r2SCAN shifted to the HSE06 gap predicts that GaAsO4 (C222_1) has a long-wavelength refractive index of 1.64, an electronic contribution to the dielectric constant of 2.70, an index of refraction at 589 nm of 1.66, a long-wavelength Δn of 0.032, a 589 nm birefringence of 0.033 and a constringence of 51.
r2SCAN shifted to the HSE06 gap predicts that Tl2CeF6 (Immm) has a long-wavelength refractive index of 1.83, an electronic contribution to the dielectric constant of 3.37, an index of refraction at 589 nm of 1.94, a long-wavelength Δn of 0.074, a 589 nm birefringence of 0.112 and a photon energy at which the direct absorption coefficient reaches 1 μm⁻¹ of 2.83 eV.
r2SCAN+rVV10 shifted to the HSE06 gap gives Rb2ZnSiTe4 (I-42m) a long-wavelength refractive index of 2.49, an electronic contribution to the dielectric constant of 6.20, an index of refraction at 589 nm of 2.74, a long-wavelength Δn of 0.260, a 589 nm birefringence of 0.326 and a photon energy at which the direct absorption coefficient reaches 1 μm⁻¹ of 2.51 eV.
r2SCAN+rVV10 shifted to the HSE06 gap gives MgCdSeS (P3m1) a long-wavelength refractive index of 2.21, an electronic contribution to the dielectric constant of 4.90, an index of refraction at 589 nm of 2.35, a long-wavelength Δn of 0.012, a 589 nm birefringence of 0.016 and a photon energy at which the direct absorption coefficient reaches 1 μm⁻¹ of 2.46 eV.
r2SCAN+rVV10 shifted to the HSE06 gap predicts that C7H10OS4Si (P-1) has a long-wavelength refractive index of 1.86, an electronic contribution to the dielectric constant of 3.47, an index of refraction at 589 nm of 1.91, a long-wavelength Δn of 0.258, a 589 nm birefringence of 0.288 and a constringence of 23.
r2SCAN shifted to the HSE06 gap with spin–orbit coupling gives KPb2YBr8 (P2/m) a long-wavelength refractive index of 2.01, an electronic contribution to the dielectric constant of 4.04, an index of refraction at 589 nm of 2.11, a long-wavelength Δn of 0.053, a 589 nm birefringence of 0.059 and a constringence of 13.
r2SCAN+rVV10 shifted to the HSE06 gap gives C5H6O4 (P-1) a long-wavelength refractive index of 1.66, an electronic contribution to the dielectric constant of 2.76, an index of refraction at 589 nm of 1.69, a long-wavelength Δn of 0.284, a 589 nm birefringence of 0.324 and a constringence of 31.
r2SCAN+rVV10 shifted to the HSE06 gap predicts that DyI2Cl (C2/m) has a long-wavelength refractive index of 1.96, an electronic contribution to the dielectric constant of 3.82, an index of refraction at 589 nm of 2.02, a long-wavelength Δn of 0.098, a 589 nm birefringence of 0.119 and a constringence of 19.
r2SCAN shifted to the HSE06 gap with spin–orbit coupling predicts that TlAg3TiTe4 (P-43m) has a long-wavelength refractive index of 2.85, an electronic contribution to the dielectric constant of 8.11, an index of refraction at 589 nm of 3.63, a photon energy at which the direct absorption coefficient reaches 1 μm⁻¹ of 2.08 eV, a theoretical E_onset − E_g of 0.38 eV and a photon energy at which the direct absorption coefficient reaches 10 μm⁻¹ of 2.32 eV.
r2SCAN+rVV10 shifted to the HSE06 gap predicts that C4H5ON2I (P-1) has a long-wavelength refractive index of 1.78, an electronic contribution to the dielectric constant of 3.17, an index of refraction at 589 nm of 1.82, a long-wavelength Δn of 0.345, a 589 nm birefringence of 0.377 and a constringence of 31.
r2SCAN+rVV10 shifted to the HSE06 gap predicts that LiCuGeS3 (P2_1/m) has a long-wavelength refractive index of 2.50, an electronic contribution to the dielectric constant of 6.27, an index of refraction at 589 nm of 2.71, a long-wavelength Δn of 0.233, a 589 nm birefringence of 0.423 and a photon energy at which the direct absorption coefficient reaches 1 μm⁻¹ of 1.13 eV.
r2SCAN+rVV10 shifted to the HSE06 gap gives RbK2TeF (P4/mmm) a long-wavelength refractive index of 1.90, an electronic contribution to the dielectric constant of 3.61, an index of refraction at 589 nm of 1.99, a long-wavelength Δn of 0.020, a 589 nm birefringence of 0.029 and a constringence of 13.
r2SCAN shifted to the HSE06 gap gives Ba2AcNbO6 (R-3) a long-wavelength refractive index of 2.04, an electronic contribution to the dielectric constant of 4.16, an index of refraction at 589 nm of 2.08, a long-wavelength Δn of 0.024, a 589 nm birefringence of 0.026 and a constringence of 32.
r2SCAN+U+rVV10 shifted to the HSE06 gap predicts that Fr2NiCl4 (I4/mmm) has a long-wavelength refractive index of 1.78, an electronic contribution to the dielectric constant of 3.17, an index of refraction at 589 nm of 1.81, a long-wavelength Δn of 0.013, a 589 nm birefringence of 0.022 and a constringence of 31.
r2SCAN shifted to the HSE06 gap gives Li4Sr3Si2N6 (C2/m) a long-wavelength refractive index of 2.12, an electronic contribution to the dielectric constant of 4.50, an index of refraction at 589 nm of 2.19, a long-wavelength Δn of 0.068, a 589 nm birefringence of 0.098 and a constringence of 20.
r2SCAN shifted to the HSE06 gap gives SrCuAs2O7 (P21/c) a long-wavelength refractive index of 1.73, an electronic contribution to the dielectric constant of 2.98, an index of refraction at 589 nm of 1.75, a long-wavelength Δn of 0.031, a 589 nm birefringence of 0.037 and a constringence of 50.